DFT results

Ba₄TiSb₄ [P4₂/nmc], Sm on the Ba site / r²SCAN+rVV10 with HSE06 band edges / ZPL for capture of a valence-band hole (initial charge state 0) 0.80 eV / lattice relaxation energy for hole capture by the 0 charge state 0.17 eV / mean energy of the phonons coupled to hole capture by a centre of charge 0 18 meV / PL peak position for radiative hole capture by the 0 charge state 0.63 eV
NiPd₂Si₄ [C2/m] / hybrid DFT (HSE06) / calculated bandgap 0.00 eV
MoCr₂Pt₈ [C2/m] / DFT (r2SCAN) / unsigned on-site spin magnetic moment (Cr, w/ SOC) 3.04 Bohr magnetons
Sc₃HfN₄ [Cmmm] / DFT (r2SCAN) / single-crystal elastic constant C11 465 GPa / single-crystal elastic constant C12 112 GPa / single-crystal elastic constant C13 107 GPa / single-crystal elastic constant C22 472 GPa / single-crystal elastic constant C23 111 GPa / single-crystal elastic constant C33 473 GPa
Hg6Cd11SnSe6S12 [P1], (-121) surface / r²SCAN+rVV10 / surface energy per unit area 0.39 J/m^2
BaPd3P2 [C2/m] / DFT (r2SCAN) / number of electrons in occupied 5p states per Ba atom 6.0 / barium 5p band centre (filled states only, Fermi level at zero) -13.63 eV / number of electrons in occupied 4d states per Pd atom 9.2 / palladium 4d band centre (filled states only, Fermi level at zero) -3.55 eV / number of electrons in occupied 3p states per P atom 3.9 / phosphorus 3p band centre (filled states only, Fermi level at zero) -3.81 eV
Co₃N (tricobalt nitride) [P6₃22] / DFT (r2SCAN) / linear thermal expansion coefficient αa at 300 K 9.2 ×10⁻⁶ K⁻¹ / thermal expansion coefficient along the b axis at 300 K 9.2 ×10⁻⁶ K⁻¹ / αc(300 K) 10.4 ×10⁻⁶ K⁻¹
Mn₂(SO₄)(OH)₂ [C2/c] / r²SCAN+U / modulus of elasticity in shear 33.2 GPa / Young's modulus 87.4 GPa / Poisson ratio 0.32 / crystallographic density Dx 3.40 g/cm3 / bulk modulus (K) 78.8 GPa / elastic anisotropy (universal index) 0.39
Cs2MnF5 [P4/mmm] / r²SCAN+U / highest phonon frequency ω_max 600 cm⁻¹ / highest long-wavelength LO phonon frequency ωLO 595 cm⁻¹ / mean vibrational frequency 214 cm⁻¹ / Debye temperature from the mean lattice vibrational frequency 410 K / widest phononic band gap 116 cm⁻¹ / zero-point vibrational energy 39.8 meV per atom
Ti₃RhAl₂C [Fd3̄m] / DFT (r2SCAN) / interband imaginary permittivity ε″ at 0.5 eV 112 / interband imaginary permittivity ε″ at 0.75 eV 53 / interband imaginary permittivity ε″ at 1 eV 35 / interband imaginary permittivity ε″ at 1.25 eV 27 / interband imaginary permittivity ε″ at 1.5 eV 20 / interband imaginary permittivity ε″ at 2 eV 16
amorphous Hf65Ta26Si9 oxide / r²SCAN+rVV10 (remark: a learned potential made the glass) / dens. 8.194 g/cm3 / Young's modulus 112.320 GPa / avg. CN of cations 5.926 / average distance between bonded atoms 2.042 Å / formation energy -3.442 eV per atom
NaBiS₂ (sodium bismuth disulfide) [R3m] / DFT (r2SCAN) / mean atomic volume 24.4 Å³ per atom